Simulation summary

Formula & Symmetry & Functional & Remark & Result \\
\hline
LiHgGaF6 & P-31c & r2SCAN meta-GGA & - & computed band-gap energy 3.3 eV \\
RuIrF6 & R-3 & r2SCAN meta-GGA & - & electron effective mass m* 7.80 m_0 \\
Li2CaPuF8 & I-4 & r2SCAN+U & - & local magnetic moment on Pu 3.57 Bohr magnetons \\
BaMn2F6 & P-31m & r2SCAN+U & - & ab-plane hole mass 7.5 m_0 \\
Ag3MnS4 & I-42m & HSE06 hybrid DFT & - & computed band gap in one spin channel 2.59 eV \\
CsCuHfTe2Se & P21/m & r2SCAN+rVV10 & - & shortest Cu–Te bond length 2.61 Å; shortest Hf–Se bond length 2.72 Å; shortest Cs–Se bond length 3.55 Å \\
film of AlInP2 (100) [zincblende (110)] on InGaP2 (112) [zincblende (110)], fit 3 & - & r2SCAN+rVV10 with HSE06 band edges & not checked against measurements & VBO (AlInP2 relative to InGaP2) -0.26 eV; CBO (AlInP2 relative to InGaP2) 0.15 eV \\
C3H18N3Na3O9S3 & R-3 & r2SCAN+rVV10 & - & mh* along c 16 m_0 \\